Computed values

We ran r2SCAN on RbZn4AsP2 (R-3m) and found that its cell volume V (hexagonal axes, Z = 3) is 511.0 Å³.
We ran revPBE on FePdB2 (Pmn21) and found that its volume of the conventional unit cell (Z = 2) is 73.88 Å³.
When β-nickel oxyhydroxide (C2/m) is calculated with r²SCAN+rVV10, the cell volume V is 131.0 Å³ and the number of atoms in the cell is 16.
We ran r2SCAN on Bi2TiO5 (Cmc21) and found that its volume of the unit cell is 496.0 Å³ and its number of formula units Z is 4.
When Ca3FeAlHf2SiO12 (I-42d) is calculated with r²SCAN+U, the volume of the conventional unit cell is 1958 Å³, the number of atoms in the cell is 160 and the volume per atom is 12.24 Å³.
When Bi2InGaO6 (P-6m2) is calculated with PET-MAD-S 1.6 (machine-learned potential), the cell volume is 143.2 Å³ and the number of formula units Z is 1.
When RbAlP (P-3m1) is calculated with r2SCAN, the cell volume V (Z = 2) is 187.8 Å³ and the volume per atom is 31.30 Å³.
When Nb3Co (P4/mmm) is calculated with PBEsol, the volume of the unit cell is 62.52 Å³ and the number of formula units Z is 1.